## KMnFe4O8 [P2_1/c]
r2SCAN+U results
total spin moment: 0.00 μB/formula unit

## BaZnSnSe4 [Ama2]
r²SCAN results
total spin moment: 0.00 μB per formula unit

## CaLa3Ga4 [Pmmn]
PBEsol results
total spin moment: 0.00 μB per formula unit

## CoAu3 [Pm-3m]
PBE results
remark: not the ground state
net moment per formula unit: 1.72 μB

## Mo2C [Pbcn]
r²SCAN results
magnetic moment per formula unit: 0.00 μB

## HfFe6Ga6 [Immm]
LAK results
total magnetic moment: 13.99 μB per formula unit

## KTcO(PO4) [Cm]
r²SCAN results
net magnetic moment: 0.00 μB per formula unit

## AgZnF7 [Imma]
r2SCAN+rVV10 results
magnetic moment: 0.00 μB per formula unit

## Mn2InGa [P4/mmm]
r²SCAN results
remark: another spin order may be lower
net moment: 7.12 μB/formula unit

## Ta4Co8CuAl3 [Pm-3m]
r²SCAN results
total spin moment: 0.00 μB/formula unit

## Co2PtCu8 [C2/m]
r²SCAN results
remark: another spin order may be lower
magnetic moment: 3.86 μB/formula unit

## HfIr2Be [Fm-3m]
r²SCAN results
net magnetic moment: 0.00 μB/formula unit